First-principles data

PET-OMat-S (machine-learned potential) run on Ag10InSn (C2/m) finished: heat of formation = -0.03 eV per atom
r2SCAN run on tetragonal IrAu4Zn5 (P4/mmm, #123) finished: heat of formation = -0.23 eV per atom
r²SCAN+rVV10 run on monoclinic PtSnO4 (C2/m, #12) finished: heat of formation = -1.18 eV per atom
r²SCAN+U run on Ba2CuRuO6 (I4/mmm) finished: heat of formation = -1.95 eV per atom
r²SCAN+rVV10 run on rhombohedral Rb2HgP (R-3m, #166) finished: heat of formation = -0.38 eV per atom
HSE06 run on orthorhombic CsKBi3 (Fmmm, #69) (remark: doubtful: it includes the strain energy of another functional's geometry) finished: heat of formation = -0.32 eV per atom
r²SCANh run on tetragonal K2CdGeSe4 (I-42m, #121) finished: heat of formation = -0.99 eV per atom
MS0 run on Ca2AlTaO6 (R-3) finished: heat of formation = -3.26 eV per atom
r²SCAN+D3(BJ) run on orthorhombic Pt2Pd2Mg (Immm, #71) finished: heat of formation = -0.42 eV per atom
r2SCAN run on monoclinic Co2Ni4B (P21/c, #14) finished: heat of formation = -0.10 eV per atom
PBEsol run on Heusler TiPd2Sn (Fm-3m, #225) finished: heat of formation = -0.64 eV per atom
r2SCAN run on orthorhombic AlSI (Pca21, #29) finished: heat of formation = -1.06 eV per atom
MS-B86bl run on Y3BiTe2 (C2/m) (remark: doubtful: it includes the strain energy of another functional's geometry) finished: heat of formation = -1.26 eV per atom
r²SCAN+rVV10 run on tetragonal Cs2SeBr2Cl4 (I4/mmm, #139) finished: heat of formation = -1.33 eV per atom
r2SCAN run on tetragonal Y2Si (I4/mmm, #139) finished: heat of formation = -0.61 eV per atom
r2SCAN run on kyanite-type Al2GeO5 finished: heat of formation = -2.76 eV per atom
r2SCAN run on tetragonal Ba2CdIn7 (P-4m2, #115) finished: heat of formation = -0.50 eV per atom
LDA run on CuRuAl2 (P4/mmm), 1 + 1 superlattice (remark: doubtful: it includes the strain energy of another functional's geometry) finished: heat of formation = -0.51 eV per atom
PBEsol run on tetragonal RuCoCuGa (P4mm, #99) finished: heat of formation = 0.05 eV per atom
r2SCAN run on monoclinic Pt6Cu3Al (P21/m, #11) finished: heat of formation = -0.37 eV per atom
r2SCAN run on hexagonal Zr2Zn2InAl (P-6m2, #187) finished: heat of formation = -0.42 eV per atom
r2SCAN run on cubic Y4CuGa12 (Im-3m, #229) finished: heat of formation = -0.54 eV per atom
PBEsol run on monoclinic Au3AlSbAs (P21/m, #11) finished: heat of formation = -0.10 eV per atom
r²SCAN+rVV10 run on C12H17NO4 (P-1) finished: heat of formation = -0.30 eV per atom
r2SCAN run on Mg2Ag5Ga4 (Immm) finished: heat of formation = -0.01 eV per atom
r2SCAN run on monoclinic Hg2SeS4 (C2, #5) finished: heat of formation = -0.08 eV per atom
r2SCAN run on orthorhombic MgB7 (magnesium heptaboride) (Imma, #74) finished: heat of formation = -0.16 eV per atom
PET-OMat-S (machine-learned potential) run on orthorhombic RbInTe (Cmcm, #63) finished: heat of formation = -0.69 eV per atom
PET-MAD-S 1.6 (machine-learned potential) run on orthorhombic Ta5V5Ru2 (Pmma, #51), SL with (m, n) = (2, 2) finished: heat of formation = -0.16 eV per atom
MACE-MPA-0 (machine-learned potential) run on trigonal NbPt2Se3Te3 (P3m1, #156) (remark: doubtful: it includes the strain energy of another functional's geometry) finished: heat of formation = -0.42 eV per atom
r²SCAN+rVV10 run on monoclinic LaIn3Bi2 (C2/c, #15) finished: heat of formation = -0.37 eV per atom
r2SCAN run on TlZnI3 (C2/m) (remark: doubtful: it includes the strain energy of another functional's geometry) finished: heat of formation = -0.85 eV per atom